Simulation summary

When Li3NdOTeSe in #129 is calculated with r2SCAN+rVV10, the cell volume V is 270.8 Å³, the number of formula units Z is 2 and the volume per atom is 19.34 Å³. When Hf3Si3N8 in #5 is calculated with DFT (r2SCAN), the cell volume is 324.7 Å³ and the number of atoms in the cell is 28. When CsNa2BN2 in #139 is calculated with WC, the cell volume (12 atoms) is 197.2 Å³. We ran DFT (r2SCAN) on SrPt2Ge in #166 and found that its unit cell volume (hexagonal axes) is 264.9 Å³ and its number of atoms in the cell is 12. We ran DFT (PBEsol) on EuAuTeF in #129 and found that its unit cell volume (8 atoms) is 166.6 Å³. We ran r2SCAN+rVV10 on Ca5As3 in #193 and found that its volume of the conventional unit cell (16 atoms) is 416.5 Å³ and its volume per atom is 26.03 Å³. When Ta2IrPtCu2Al2 in #115 is calculated with DFT (r2SCAN), the volume of the unit cell (8 atoms) is 118.1 Å³ and the volume per atom is 14.77 Å³. When AgNaSn2Cl6 in R3 is calculated with DFT (PBEsol), the unit-cell volume (hexagonal axes) is 821.3 Å³ and the number of atoms in the cell is 30. We ran DFT (r2SCAN) on NaLaSn2O6 in Fm-3m and found that its unit cell volume (40 atoms) is 524.3 Å³ and its volume per atom is 13.11 Å³. When La2PuB6C3 in #166 is calculated with DFT (r2SCAN) (remark: not the ground state), the unit cell volume (hexagonal axes) is 452.2 Å³ and the number of formula units Z is 3. When Zn2SnSe4 in #82 is calculated with DFT (LDA), the unit-cell volume (14 atoms) is 335.5 Å³ and the volume per atom is 23.97 Å³. We ran HSEsol on LiAlSnSe4 in #82 and found that its volume of the unit cell is 361.9 Å³ and its number of formula units Z is 2. When NbMnAuSnSi in #26 is calculated with DFT (r2SCAN), the cell volume is 349.2 Å³ and the number of atoms in the cell is 20. We ran DFT (r2SCAN) on Ga3AlN4 in #6 and found that its cell volume V is 89.04 Å³ and its number of formula units Z is 1. We ran DFT (r2SCAN) on Cu4Ge in I4/m and found that its cell volume V (Z = 2) is 121.6 Å³ and its volume per atom is 12.16 Å³. We ran DFT (r2SCAN) on CaZnGe in #194 and found that its unit cell volume is 129.8 Å³ and its number of atoms in the cell is 6.